DFT results

At the r²SCAN level, Ca2Pd3AuAl4 (space group P-4m2, tetragonal) shows a calculated band gap of 0.00 eV.
At the r²SCAN level, half-Heusler HfCoBi shows a mean phonon frequency (Hf) of 124 cm-1, a mean phonon frequency (Co) of 213 cm-1 and a mean phonon frequency (Bi) of 118 cm-1.
At the r²SCAN level, LiBeSc5V2N8 (space group P2/m, monoclinic) shows a density of 4.42 g/cm³, an energy above competing phases of 79 meV/atom and a cohesive energy of 6.00 eV/atom.
At the WC level, NbAu2Zn (space group Fm-3m, cubic) (fixed NbRh2Zn cell) shows a density of states within about 0.2 eV of the Fermi level of 0.535 states/eV per atom and a mean Fermi velocity of 4.900 10⁵ m/s.
At the Boltzmann equation in the hybrid HSE06, with Cu's mass set to 109 level, TmCuTe2 (space group R-3m) (temperature: 300, grain: 20, mass of: Cu, mass: 109.0) shows a mean lattice thermal conductivity at 300 K by the Boltzmann equation in HSE06, with one element's mass changed of 2.01 W/(m K), a lattice thermal conductivity in its best direction at 300 K by the Boltzmann equation in HSE06, with one element's mass changed of 2.28 W/(m K), a lattice thermal conductivity in its worst direction at 300 K by the Boltzmann equation in HSE06, with one element's mass changed of 1.88 W/(m K), a ratio of the best direction's lattice thermal conductivity to the worst's at 300 K by the Boltzmann equation in HSE06, with one element's mass changed of 1.21, a mean lattice thermal conductivity with one isotope of each element at 300 K by the Boltzmann equation in HSE06, with one element's mass changed of 2.02 W/(m K) and a mean width of the phonons, as a share of their frequency, at 300 K by the Boltzmann equation in HSE06, with one element's mass changed of 3.50 %.
At the r2SCAN+rVV10 level, BaSi (space group Cmcm, orthorhombic) shows a net moment of 0.00 μB/atom.
According to r2SCAN+rVV10, the CuAu-I-type MnPt(001)/cubic CsPbBr3(100) interface has a shortest distance across of 2.76 Å and an interface dipole of 0.349 eV.
According to r²SCAN, Ni6CoSb (space group P-6m2, hexagonal) has a lowest optical phonon at the zone centre (negative if imaginary) of -46.64 cm⁻¹.
At the r2SCAN+SOC level, mobile holes (h⁺) in rhombohedral AgBiSe2 (space group R-3m, rhombohedral) (remark: The undoped crystal's own electrons and holes change the coefficient by 10 μV/K or more up to 10¹⁸ per cm³ at 300 K, up to 10¹⁹ at 600 K and up to 10²⁰ at 900 K, and the second set's often at heavier doping and lower temperature too. Those values hang on the gap, and on giving electrons and holes the same relaxation time. r2SCAN usually makes a gap too narrow. HSE06 gives these bands a gap of 0.38 eV) shows a Seebeck coefficient at 300 K (doping 1e+18 per cm³) of 526 μV/K, a Seebeck coefficient at 300 K (doping 1e+19 per cm³) of 372 μV/K, a Seebeck coefficient at 300 K (doping 1e+20 per cm³) of 196 μV/K and a Seebeck coefficient at 300 K (doping 1e+21 per cm³) of 70 μV/K.
According to r²SCAN, Ta3RhBe8 (space group P3m1) has an energy of formation of -0.35 eV/atom.
According to r²SCAN, LaAg2Al (space group P63/mmc, hexagonal) has a states at the Fermi level of 1.01 per eV per atom.
At the r²SCAN level, KSbO3 (space group Fd-3m, cubic) shows a mean on site force constant (K) of 64 N/m, a mean on site force constant (Sb) of 551 N/m and a mean on site force constant (O) of 222 N/m.
According to HSE06, K5SnAs3 (space group P21/c) has a calculated band gap of 1.30 eV.
According to r2SCAN+SOC, electrons in C24H20BRb (space group I-42m) has a Seebeck coefficient at 300 K (doping 1e+18 per cm³) of -655 μV/K, a Seebeck coefficient at 300 K (doping 1e+19 per cm³) of -457 μV/K, a Seebeck coefficient at 300 K (doping 1e+20 per cm³) of -262 μV/K and a Seebeck coefficient at 300 K (doping 1e+21 per cm³) of -82 μV/K.
According to r2SCAN+SOC, mobile holes (h⁺) in ThB2O5 (space group C2/c, monoclinic) has a highest power factor over relaxation time (300 K) of 28 ×10¹⁰ W/(m K² s) and a highest power factor over relaxation time (600 K) of 46 ×10¹⁰ W/(m K² s).
According to r2SCAN+SOC, BeCdSn2As4 (space group I-42m, tetragonal) (remark: The undoped crystal's own electrons and holes change the coefficient by 10 μV/K or more up to 10¹⁹ per cm³ at 600 K and up to 10²⁰ at 900 K, and the second set's often at heavier doping and lower temperature too. Those values, of which some even have their sign reversed, hang on the gap, and on giving electrons and holes the same relaxation time. r2SCAN usually makes a gap too narrow. HSE06 gives these bands a gap of 0.60 eV) has a undoped conductivity over relaxation time (300 K) of 0.0094 ×10¹⁸ per Ω m s, a undoped conductivity over relaxation time (600 K) of 0.36 ×10¹⁸ per Ω m s and a undoped conductivity over relaxation time (900 K) of 1.6 ×10¹⁸ per Ω m s.
At the r²SCAN level, CuAuTe (space group Pnma, orthorhombic) shows a volume of 20.9 Å³/atom.
According to r2SCAN+rVV10 with HSE06 band edges, cubic PbSe(100)/SiO2(001) [P41212] has a valence offset (film less substrate) of 3.88 eV.
At the r²SCAN level, Ru3Al on amorphous HfO2 (remark: a learned potential made the glass) shows a work function of the parted electrode of 4.374 eV and a unrelaxed work of separation of 2.425 J/m².
At the r2SCAN+rVV10 level, K2LiUTe4 (space group P2/m, monoclinic) shows a largest spin moment within a sphere of 1.71 μB.
At the r²SCAN level, BaAl4S7 (space group Pmn21, orthorhombic) (T/K = 300) shows a median free path (heat carriers) of 2.6 nm, a median speed (heat carriers) of 1.5 km/s and a median lifetime (heat carriers) of 2.1 ps.
According to HSE06, RbSb4F13 (space group I4/m, tetragonal) has a calculated band gap of 6.09 eV.
At the r²SCAN level, Sr3GeO (space group Pnma) shows an electronic permittivity by r2SCAN of 11.23.
At the GGA-PBEsol level, a neutral Pd vacancy (12-fold site) in Pd5SnSi (space group P4/mmm) (28-atom cell, from the pure elements) shows a defect formation energy of 1.29 eV.
At the r²SCAN level, gamma-MnS shows a net moment of 0.00 μB/atom.
According to r²SCAN, CaAu2F8 (space group I422, tetragonal) (remark: signs depend on the cell's orientation) has an electrons' part of the Pockels coefficient (r41) of 0.00 pm/V.
At the r²SCAN level, PdCu7Zn4 (space group P-1, triclinic) shows a volume of 12.4 Å³/atom.
At the HSE06 level, Ba2MgCdZn2Se6 (space group C2/m) (+1.6% biaxial strain in the (010) plane) shows a calculated smallest direct gap of 2.859 eV.
At the HSE06 level, Ca4Sb3 (space group Pbam, orthorhombic) shows a calculated least direct gap of 0.68 eV, a calculated band gap with spin-orbit coupling of 0.60 eV and a calculated least direct gap with spin-orbit coupling of 0.65 eV.
At the r²SCAN level, Sc2IO6 (space group P42/mnm, tetragonal) shows an electrons per atom (filled shells, Sc 3d) of 1.1, a band centre from the Fermi level (filled shells, Sc 3d) of -4.37 eV, an electrons per atom (filled shells, I 5p) of 1.7, a band centre from the Fermi level (filled shells, I 5p) of -7.80 eV, an electrons per atom (filled shells, O 2p) of 4.9 and a band centre from the Fermi level (filled shells, O 2p) of -4.04 eV.
At the r²SCAN level, Nb2P4O15 (space group P-1, triclinic) shows an energy above hull of 16 meV/atom, a cohesive energy of 5.78 eV/atom and a density of 3.04 g/cm³.
At the r²SCAN level, Sc3InS6 (space group R3, rhombohedral) shows a rms displacement along one axis at 0 K (Sc) of 0.048 Å, a rms displacement along one axis at 0 K (In) of 0.041 Å and a rms displacement along one axis at 0 K (S) of 0.052 Å.